Fe2PdPt4Cu in P4mm, #99 was studied in DFT (r2SCAN), where its energy above hull (E_hull) equals 49 meV per atom, its crystal binding energy relative to isolated atoms equals 5.25 eV atom⁻¹, its Fermi-level density of states equals 0.72 per eV per atom, its unrenormalized Sommerfeld coefficient γ0 equals 13.68 mJ/(mol K²), its mass per unit volume equals 15.63 g cm⁻³ and its spin-orbit-corrected formation energy per atom equals -0.232 eV atom⁻¹. Within PET-OMAD-S (machine-learned potential), Al3GaPAs3 in R3m, #160 is found to have an entropy at 298.15 K of 221.92 J/(mol K). KCuOsBr6 in P312 was studied in r²SCAN+rVV10, where its energy above hull (E_hull) equals 88 meV per atom, its crystal binding energy relative to isolated atoms equals 3.11 eV atom⁻¹, its Fermi-level density of states equals 0.30 per eV per atom, its unrenormalized Sommerfeld coefficient γ0 equals 6.48 mJ/(mol K²), its mass per unit volume equals 4.78 g cm⁻³ and its spin-orbit-corrected formation energy per atom equals -0.611 eV atom⁻¹. Within PBEsol+DMFT, Ti2SbBi in R-3m is found to have a Sommerfeld coefficient γ of 12.016 mJ/(mol K²). MnNi6Zn3 in P21/m, #11 was studied in DFT (r2SCAN), where its energy above hull (E_hull) equals 46 meV per atom, its crystal binding energy relative to isolated atoms equals 3.74 eV atom⁻¹, its Fermi-level density of states equals 0.49 per eV per atom, its unrenormalized Sommerfeld coefficient γ0 equals 11.5 mJ/(mol K²) and its mass per unit volume equals 8.74 g cm⁻³. Within PBEsol+DMFT, PdNiTe4 in P2/m, #10 (sheared by +2.25% between the [001] and [010] axes) is found to have a Sommerfeld coefficient γ of 7.056 mJ/(mol K²). Within PBEsol+DMFT, the SrPdCuAsSb(100) surface in P4/nmm, #129 (d_slab = 4.5 Å) is found to have a Sommerfeld coefficient γ of 3.320 mJ/(mol K²). Ti4Ga3 in P6/mmm, #191 was studied in DFT (r2SCAN), where its energy above hull (E_hull) equals 31 meV per atom, its crystal binding energy relative to isolated atoms equals 4.38 eV atom⁻¹, its Fermi-level density of states equals 0.38 per eV per atom, its unrenormalized Sommerfeld coefficient γ0 equals 6.30 mJ/(mol K²) and its mass per unit volume equals 6.11 g cm⁻³. Within r²SCAN+rVV10, Ag2SiTe3 in Cmc21, #36 is found to have a CV at 50 K of 73.8 J/(mol K), a CV at 100 K of 111.0 J/(mol K), a CV at 200 K of 135.0 J/(mol K), a CV at 298 K of 142.2 J/(mol K), a CV at 600 K of 147.6 J/(mol K) and a CV at 1000 K of 148.8 J/(mol K). Within DFT (r2SCAN), Zr4FeAl in P4/mcc, #124 is found to have an energy above hull (E_hull) of 81 meV per atom, a crystal binding energy relative to isolated atoms of 5.35 eV atom⁻¹, a Fermi-level density of states of 0.95 per eV per atom, an unrenormalized Sommerfeld coefficient γ0 of 13.44 mJ/(mol K²) and a mass per unit volume of 6.15 g cm⁻³. BaLaCuTe2Se in Cmcm, #63 was studied in r²SCAN+rVV10, where its CV at 50 K equals 79.8 J/(mol K), its CV at 100 K equals 123.6 J/(mol K), its CV at 200 K equals 142.2 J/(mol K), its CV at 298 K equals 146.4 J/(mol K), its CV at 600 K equals 148.8 J/(mol K) and its CV at 1000 K equals 149.4 J/(mol K). Ca3Ag7Ge4 in C2/m, #12 was studied in DFT (r2SCAN), where its energy above hull (E_hull) equals 62 meV per atom, its crystal binding energy relative to isolated atoms equals 3.28 eV atom⁻¹, its Fermi-level density of states equals 0.33 per eV per atom, its unrenormalized Sommerfeld coefficient γ0 equals 10.9 mJ/(mol K²) and its mass per unit volume equals 6.82 g cm⁻³. Sr2ZrPdO6 in P4/mmm (P4/mmm order with 33% unlike pairs) was studied in PBEsol+DMFT, where its Sommerfeld coefficient γ equals 2.07 mJ/(mol K²). ScZr2Ni2 in C2/m, #12 was studied in DFT (r2SCAN), where its energy above hull (E_hull) equals 38 meV per atom, its crystal binding energy relative to isolated atoms equals 5.30 eV atom⁻¹, its Fermi-level density of states equals 0.70 per eV per atom, its unrenormalized Sommerfeld coefficient γ0 equals 8.25 mJ/(mol K²) and its mass per unit volume equals 6.35 g cm⁻³. YbCoGe2 in Cmcm, #63 was studied in DFT (r2SCAN), where its CV at 50 K equals 36.8 J/(mol K), its CV at 100 K equals 67.6 J/(mol K), its CV at 200 K equals 88.8 J/(mol K), its CV at 298 K equals 94.4 J/(mol K), its CV at 600 K equals 98.4 J/(mol K) and its CV at 1000 K equals 99.2 J/(mol K). Y3ScS6 in P21/m, #11 was studied in DFT (r2SCAN), where its CV at 50 K equals 47 J/(mol K), its CV at 100 K equals 131 J/(mol K), its CV at 200 K equals 206 J/(mol K), its CV at 298 K equals 228 J/(mol K), its CV at 600 K equals 244 J/(mol K) and its CV at 1000 K equals 247 J/(mol K). Within DFT (r2SCAN), CaIrGe2 in Cmcm, #63 is found to have an energy above hull (E_hull) of 53 meV per atom, a crystal binding energy relative to isolated atoms of 4.86 eV atom⁻¹, a Fermi-level density of states of 0.40 per eV per atom, an unrenormalized Sommerfeld coefficient γ0 of 3.80 mJ/(mol K²), a mass per unit volume of 8.24 g cm⁻³ and a spin-orbit-corrected formation energy per atom of -0.610 eV atom⁻¹. Bi2B8O15 in P21 was studied in DFT (r2SCAN), where its S_vib at 50 K equals 42 J/(mol K), its S_vib at 100 K equals 118 J/(mol K), its S_vib at 200 K equals 252 J/(mol K), its S_vib at 298 K equals 370 J/(mol K), its S_vib at 600 K equals 665 J/(mol K) and its S_vib at 1000 K equals 940 J/(mol K). Ni4IrSn in C2/m was studied in DFT (r2SCAN), where its energy above hull (E_hull) equals 71 meV per atom, its crystal binding energy relative to isolated atoms equals 4.86 eV atom⁻¹, its Fermi-level density of states equals 0.75 per eV per atom, its unrenormalized Sommerfeld coefficient γ0 equals 10.56 mJ/(mol K²), its mass per unit volume equals 12.03 g cm⁻³ and its spin-orbit-corrected formation energy per atom equals -0.031 eV atom⁻¹. Within PBEsol+DMFT, SrRuO3 in P63mc, #186 is found to have a Sommerfeld coefficient γ of 19.935 mJ/(mol K²). Measurements on SrRuO3 (Pnma) find a Sommerfeld coefficient of 33 mJ/(mol K²). the TiCuSb(001) surface in I4/mmm, #139 (d_slab = 6.7 Å) was studied in PBEsol+DMFT, where its Sommerfeld coefficient γ equals 8.727 mJ/(mol K²). Within PBEsol+DMFT, Nb2Te in P4/nmm, #129 is found to have a Sommerfeld coefficient γ of 6.720 mJ/(mol K²). CaB2S4 in Pbcn was studied in DFT (r2SCAN), where its S_vib at 50 K equals 20.3 J/(mol K), its S_vib at 100 K equals 58.1 J/(mol K), its S_vib at 200 K equals 123.2 J/(mol K), its S_vib at 298 K equals 172.2 J/(mol K), its S_vib at 600 K equals 275.8 J/(mol K) and its S_vib at 1000 K equals 360.5 J/(mol K). MoWCo6 in Cmmm, #65 was studied in PBEsol+DMFT, where its Sommerfeld coefficient γ equals 50.904 mJ/(mol K²). Within DFT (r2SCAN), amorphous W57Cu43 (remark: a learned potential made the glass; the alloy has partly unmixed; some cells are partly ordered) is found to have a phonon contribution to the entropy at 300 K of 4.39 k_B per atom and an E_ZPE of 27.9 meV per atom. Within DFT (r2SCAN), MgAg7Zn5 in Imm2, #44 is found to have an energy above hull (E_hull) of 27 meV per atom, a crystal binding energy relative to isolated atoms of 2.29 eV atom⁻¹, a Fermi-level density of states of 0.29 per eV per atom, an unrenormalized Sommerfeld coefficient γ0 of 9.0 mJ/(mol K²) and a mass per unit volume of 8.53 g cm⁻³. Within PBEsol+DMFT, CoNiGe in Pmc21, #26 is found to have a Sommerfeld coefficient γ of 8.670 mJ/(mol K²). Pt4CuZn8 in Pmm2 was studied in DFT (r2SCAN), where its energy above hull (E_hull) equals 77 meV per atom, its crystal binding energy relative to isolated atoms equals 3.35 eV atom⁻¹, its Fermi-level density of states equals 0.23 per eV per atom, its unrenormalized Sommerfeld coefficient γ0 equals 7.0 mJ/(mol K²), its mass per unit volume equals 12.14 g cm⁻³ and its spin-orbit-corrected formation energy per atom equals -0.380 eV atom⁻¹. Within DFT (r2SCAN), Li8La7Ge10 in Cmmm, #65 is found to have an energy above hull (E_hull) of 0.0 meV per atom, a crystal binding energy relative to isolated atoms of 3.95 eV atom⁻¹, a Fermi-level density of states of 0.18 per eV per atom, an unrenormalized Sommerfeld coefficient γ0 of 10.5 mJ/(mol K²) and a mass per unit volume of 5.38 g cm⁻³. Within PBEsol+DMFT, NiVO4 in C2/m, #12 (uniaxial strain ε = +3% along [010]) is found to have a Sommerfeld coefficient γ of 17.142 mJ/(mol K²). Within PBEsol+DMFT, NiGe in Pmmn, #59 is found to have a Sommerfeld coefficient γ of 1.602 mJ/(mol K²). Within PBEsol+DMFT, HfMoZrCN2 in Cmcm, #63 (pressurized to 8 GPa) is found to have a Sommerfeld coefficient γ of 10.674 mJ/(mol K²).